First-principles data

TaNb6Rh2 (C2/m); r2SCAN; lightness (L*): 86; CIE a*: 0.00; b* value: 7; CIE 1976 a,b chroma: 7
La2Ga3Al2 (Cmcm); r2SCAN; La-5d N(EF) per eV per La atom: 0.60; La-4f N(EF) per eV per La atom: 0.078; Ga-4s N(EF) per eV per Ga atom: 0.036; Ga-4p N(EF) per eV per Ga atom: 0.22; Al-3p N(EF) per eV per Al atom: 0.24
Y4Pt3Si (Pmm2); r2SCAN; average Y Bader charge: 1.72 e; average Pt Bader charge: -1.85 e; average Si Bader charge: -1.35 e
Er2Fe2Si2C (C2/m); r2SCAN; Drude plasma frequency: 1.59 eV; √⟨v_F²⟩: 2.14 ×10⁵ m/s; λ × ρ0: 46.3 ×10⁻¹⁶ Ω m²; plasma frequency along the direction where it is lowest: 1.28 eV; maximum plasma frequency: 1.79 eV; ρ × λ (best axis): 36.6 ×10⁻¹⁶ Ω m²